Cs2LiScBr6 [Fm-3m, cubic], compare: structure / RPBE against the same structure / ΔE (RPBE) relative to the lower-lying structure in the trial report: 23 meV atom⁻¹
CaCu2S2 [I4_1/amd, tetragonal], compare: structure / RPBE against the same structure / ΔE (RPBE) relative to the lower-lying structure in the trial report: -10 meV atom⁻¹
Cs2CrO4 [C2/m], compare: structure / RPBE against the same structure / ΔE (RPBE) relative to the lower-lying structure in the trial report: 3 meV atom⁻¹
LuAuGe [F-43m, cubic], compare: structure / RPBE against the same structure / ΔE (RPBE) relative to the lower-lying structure in the trial report: 44 meV atom⁻¹
BaAl2Si2 [I4/mmm], compare: structure / RPBE against the same structure / ΔE (RPBE) relative to the lower-lying structure in the trial report: 11 meV atom⁻¹